DFT results

Crystal; Space group; System; Method; Remark; Result
CsOH·3H2O; P21/c; vacancy on the O sublattice, Wyckoff 4e, x = 0.3, y = 0.53, z = 0.11; HSE06; further charges may be stable; "E(2+/0) - E_VBM 4.07 eV; E_CBM - E(2+/0) 2.44 eV"
melt-quenched amorphous O-Al-Si (25 at.% Al and 12.5 at.% Si, balance O); -; As on the Al site, mean across sites; r2SCAN; "the same calculation in HSE06 failed its lab check; a learned potential made the glass"; "E(2+/1+) - E_VBM 1.36 eV; E(1+/0) - E_VBM 0.82 eV; E(0/1-) - E_VBM 3.72 eV; E(2+/0) - E_VBM 1.09 eV"